## Co3Ni2Pt3 [Immm]
r²SCAN results
unit cell volume: 203.5 Å³
number of formula units Z: 2
volume per atom: 12.72 Å³

## La2ZnSi [P4/mmm]
HSE results
unit cell volume (4 atoms): 103.5 Å³
volume per atom: 25.88 Å³

## RbAu2PTe4 [I222]
MACE-MPA-0 (machine-learned potential) results
unit-cell volume (16 atoms): 570.8 Å³

## Nb5Al3 [I4/mcm]
r²SCAN results
unit-cell volume (32 atoms): 550.4 Å³

## Rh4IrPt3 [C2/m]
r²SCAN results
unit cell volume: 229.6 Å³
number of atoms in the cell: 16

## Y2CoPtB [P4/mmm]
BLYP results
unit cell volume (Z = 1): 97.03 Å³
volume per atom: 19.41 Å³

## La2Rh2PdSn3 [Amm2]
GGA-PBEsol results
cell volume V (Z = 2): 365.3 Å³

## ZnIn2Se4 (zinc indium selenide) [P3m1]
r2SCAN+D3(BJ) results
unit cell volume (Z = 1): 182.4 Å³

## Pb3CdS4 [R-3m]
GGA-PBEsol results
cell volume (hexagonal axes): 577.8 Å³
number of formula units Z: 3
volume per atom: 24.07 Å³

## Hf2RuAu [Fm-3m]
GGA-PBEsol results
cell volume V (16 atoms): 285.0 Å³

## Pd2CoPtGe4 [Pm]
GGA-PBEsol results
unit cell volume (8 atoms): 120.6 Å³
volume per atom: 15.08 Å³

## LiAlSiTe4 [I-4]
r²SCAN results
unit cell volume (14 atoms): 438.9 Å³
volume per atom: 31.35 Å³